formula & symmetry & method & remark & result \\
\hline
KFeSeS & #5 & r²SCAN & - & total moment μ_tot 0.00 μB per formula unit \\
MnSiSb2 & #156 & GGA-PBEsol & another spin order may be lower & magnetic moment per formula unit 3.36 μB \\
Mg5OS4 & #119 & r²SCAN & - & net magnetic moment 0.00 μB/formula unit \\
spinel CuTi2S4 & - & GGA-PBEsol & - & net moment 0.00 μB/formula unit \\
FeGeF7 & #131 & r2SCAN+U+rVV10 & - & magnetic moment per formula unit 0.00 μB \\
BaZnCl4 & #52 & r2SCAN+rVV10 & - & magnetic moment 0.00 μB/formula unit \\
ZrCoPt2 & #139 & r2SCAN+rVV10 & - & net moment 1.72 μB/formula unit \\
K3Ta4N8 & P-4 & r²SCAN & the magnetic order is undecided & total magnetic moment 1.00 μB/formula unit \\
PbCr2I6 & #12 & r2SCAN+rVV10 & another spin order may be lower & magnetic moment 8.00 μB/formula unit \\
FeIr7 & Fm-3m & vdW-DF2 & not the ground state & net magnetic moment 3.70 μB/formula unit \\
Ta3Zn & Fm-3m & r²SCAN & - & magnetic moment per formula unit 0.00 μB \\
Sr5O3 & #129 & r²SCAN & - & magnetic moment per formula unit 0.02 μB \\
HfZrNb2Ge & #139 & r²SCAN & - & magnetic moment 0.00 μB/formula unit \\
BaSnGe & #19 & r²SCAN & - & net moment per formula unit 0.00 μB \\
TaNiIrAl & #119 & r²SCAN & - & total magnetic moment 1.01 μB/formula unit \\
TiCoCu & I4mm & LDA (VWN) & - & magnetic moment 0.29 μB per formula unit \\
CoPt2Ni & #139 & DFT-LDA & - & M_tot per f.u. 3.13 μB \\
Ni2PdPt9 & #123 & r²SCAN & - & magnetic moment 4.01 μB/formula unit \\
Pd2P2O7 & #15 & r²SCAN & - & net magnetic moment 0.00 μB/formula unit \\
CsBiP2S6 & #2 & r2SCAN+rVV10 & - & net moment per formula unit 0.00 μB \\
PbFe2Cl6 & C2/c & r2SCAN+U+rVV10 & - & magnetic moment per formula unit 0.00 μB \\
layered perovskite Sr2RuO4 & - & HSE06+D3 & in its own antiferromagnetic order & total spin moment per formula unit 0.00 μB \\
ZnIn2Se4 & Fd-3m & r2SCAN+rVV10 & - & total magnetic moment 0.00 μB/formula unit \\
LiPuO3 & #62 & r2SCAN+U & - & total magnetic moment per formula unit 3.0 μB \\